Task: estimate the DFT-r2SCAN result for Ca5Pd2Sn (I4/mcm).
Answer: E above hull 6 meV/atom, crystal binding energy relative to isolated atoms 3.40 eV atom⁻¹, D(EF) 0.57 per eV per atom, γ_band 10.72 mJ/(mol K²), ρ 3.95 g/cm^3 and SOC-corrected formation energy -0.668 eV atom⁻¹

Q: What does DFT-r2SCAN give for Pt2Ir2Rh4W (C2/m, no. 12)?
A: The E above hull is 15 meV/atom, the crystal binding energy relative to isolated atoms is 6.33 eV atom⁻¹, the D(EF) is 0.86 per eV per atom, the γ_band is 18.18 mJ/(mol K²), the ρ is 17.58 g/cm^3 and the SOC-corrected formation energy is -0.178 eV atom⁻¹.

Q: What does DFT-r2SCAN give for CaTaO2N (Pmc21)?
A: The phonon entropy Sph(50 K) is 6.0 J/(mol K), the phonon entropy Sph(100 K) is 25.0 J/(mol K), the phonon entropy Sph(200 K) is 67.0 J/(mol K), the phonon entropy Sph(298 K) is 102.5 J/(mol K), the phonon entropy Sph(600 K) is 178.0 J/(mol K) and the phonon entropy Sph(1000 K) is 238.5 J/(mol K).

Task: estimate the r2SCAN+rVV10 result for Si–Sr–Ca–O glass (28.6 at.% Si, 4.3 at.% Sr, 2.9 at.% Ca and 64.3 at.% O) (remark: a learned potential made the glass).
Answer: lattice vibrational entropy at 300 K 1.90 k_B per atom and zero-point energy per atom 96.7 meV/atom